Calculated properties

Task: estimate the r2SCAN result for YAgGa6 (P4/mmm, tetragonal).
Answer: spectral position of the reflectivity minimum 620 nm and dip reflectivity R_dip 62 %

Q: What does r2SCAN give for Y2CoIn (P4/mmm, tetragonal)?
A: The spectral position of the reflectivity minimum is 610 nm and the dip reflectivity R_dip is 44 %.

Task: estimate the r2SCAN result for Y3Mg3Pt2Ag (P-62m, hexagonal).
Answer: spectral position of the reflectivity minimum 740 nm and dip reflectivity R_dip 50 %

Q: What does r2SCAN give for Sr2CaPt4Ga3 (P-4m2)?
A: The spectral position of the reflectivity minimum is 440 nm and the dip reflectivity R_dip is 36 %.

Task: estimate the r2SCAN result for RuPt2Al4 (R-3m).
Answer: spectral position of the reflectivity minimum 660 nm and dip reflectivity R_dip 39 %

Task: estimate the r2SCAN result for MgIrSn3 (C2/m, monoclinic).
Answer: spectral position of the reflectivity minimum 500 nm and dip reflectivity R_dip 53 %

Task: estimate the r2SCAN result for Sr2SiN2 (Cmce, orthorhombic).
Answer: spectral position of the reflectivity minimum 710 nm and dip reflectivity R_dip 16 %

Task: estimate the r2SCAN result for LaPtP (P-6m2, hexagonal).
Answer: spectral position of the reflectivity minimum 520 nm and dip reflectivity R_dip 36 %

Task: estimate the r2SCAN result for MgAg4Bi (F-43m).
Answer: spectral position of the reflectivity minimum 460 nm and dip reflectivity R_dip 56 %

Task: estimate the r2SCAN result for Ni2TiGa (P6_3/mmc, hexagonal).
Answer: spectral position of the reflectivity minimum 450 nm and dip reflectivity R_dip 46 %

Q: What does r2SCAN+rVV10 give for ZrTiTe4 (C2/m, monoclinic)?
A: The spectral position of the reflectivity minimum is 520 nm and the dip reflectivity R_dip is 30 %.

Q: What does r2SCAN give for ZrTa2Ru2 (Cmcm, orthorhombic)?
A: The spectral position of the reflectivity minimum is 720 nm and the dip reflectivity R_dip is 53 %.

Q: What does r2SCAN+rVV10 give for AmTc2O8 (P-3m1)?
A: The spectral position of the reflectivity minimum is 420 nm and the dip reflectivity R_dip is 12 %.

Task: estimate the r2SCAN result for Ti2Ge3Si (C2221).
Answer: spectral position of the reflectivity minimum 540 nm and dip reflectivity R_dip 50 %

Task: estimate the r2SCAN result for Hf2IrPd (Fm-3m).
Answer: spectral position of the reflectivity minimum 470 nm and dip reflectivity R_dip 23 %

Q: What does r2SCAN give for Zr4IrCu3 (R-3m, rhombohedral)?
A: The spectral position of the reflectivity minimum is 400 nm and the dip reflectivity R_dip is 35 %.

Q: What does r2SCAN give for Zr2FeCo3 (R-3m)?
A: The spectral position of the reflectivity minimum is 410 nm and the dip reflectivity R_dip is 57 %.

Q: What does r2SCAN give for Cu3Ti4O12 (Im-3, cubic)?
A: The spectral position of the reflectivity minimum is 460 nm and the dip reflectivity R_dip is 22 %.

Q: What does r2SCAN give for RbNaHg4 (P6/mmm, hexagonal)?
A: The spectral position of the reflectivity minimum is 510 nm and the dip reflectivity R_dip is 36 %.

Task: estimate the r2SCAN result for Sc2AsP (P63/mmc).
Answer: spectral position of the reflectivity minimum 600 nm and dip reflectivity R_dip 39 %

Task: estimate the r2SCAN result for Mg6AuIn (P-6m2, hexagonal).
Answer: spectral position of the reflectivity minimum 580 nm and dip reflectivity R_dip 76 %

Q: What does r2SCAN give for Pd2Se3 (R-3c, rhombohedral)?
A: The spectral position of the reflectivity minimum is 690 nm and the dip reflectivity R_dip is 54 %.

Q: What does r2SCAN give for Sr2Pd4SnSb3 (P-4m2, tetragonal)?
A: The spectral position of the reflectivity minimum is 450 nm and the dip reflectivity R_dip is 21 %.

Task: estimate the r2SCAN result for LaAgAuGe2 (I-4m2, tetragonal).
Answer: spectral position of the reflectivity minimum 670 nm and dip reflectivity R_dip 46 %

Task: estimate the r2SCAN result for Sc6SiTe3Se2 (C2/m, monoclinic).
Answer: spectral position of the reflectivity minimum 420 nm and dip reflectivity R_dip 30 %

Task: estimate the r2SCAN result for ZnGa5Al4 (C2/m, monoclinic).
Answer: spectral position of the reflectivity minimum 700 nm and dip reflectivity R_dip 80 %

Q: What does r2SCAN give for Hf4MnIr2 (R-3m)?
A: The spectral position of the reflectivity minimum is 720 nm and the dip reflectivity R_dip is 43 %.

Q: What does r2SCAN give for Cs4AuSe (I41/amd)?
A: The spectral position of the reflectivity minimum is 400 nm and the dip reflectivity R_dip is 11 %.

Q: What does r2SCAN give for Li4RhH6 (R-3c, rhombohedral)?
A: The spectral position of the reflectivity minimum is 490 nm and the dip reflectivity R_dip is 3 %.

Q: What does r2SCAN give for Sc5HfRu6 (Immm, orthorhombic)?
A: The spectral position of the reflectivity minimum is 680 nm and the dip reflectivity R_dip is 29 %.

Task: estimate the r2SCAN result for Ti2Ir3In (P4/mmm, tetragonal).
Answer: spectral position of the reflectivity minimum 570 nm and dip reflectivity R_dip 51 %

Q: What does r2SCAN give for Ba2NiCu3Si2 (P3m1, trigonal)?
A: The spectral position of the reflectivity minimum is 430 nm and the dip reflectivity R_dip is 29 %.